DFT results

NiRh2Si2Y (space group Imma) / r2SCAN / width of the photon-energy range with hyperbolic dispersion: 0.00 eV / absorptive part ε_2 of the interband dielectric function averaged from 800 to 2500 nm: 28
Ti3Pd2 (space group P4/mmm), (110) surface, 6.0 Å film / HSE06 (remark: doubtful: it includes the strain energy of another functional's geometry) / surface energy γ: 1.70 J m-2
Pd3PtSb (space group C2/m) / r2SCAN / imaginary dielectric function ε_2 (interband only) at 0.5 eV: 96 / imaginary dielectric function ε_2 (interband only) at 0.75 eV: 55 / imaginary dielectric function ε_2 (interband only) at 1 eV: 40 / imaginary dielectric function ε_2 (interband only) at 1.25 eV: 31 / imaginary dielectric function ε_2 (interband only) at 1.5 eV: 22 / imaginary dielectric function ε_2 (interband only) at 2 eV: 16
ordered HfSe1.75Te0.25 (space group P3m1), under biaxial strain of -4.5% in the (0001) plane / TASK / DOS within ~0.4 eV of E_F: 0.131 states/eV per atom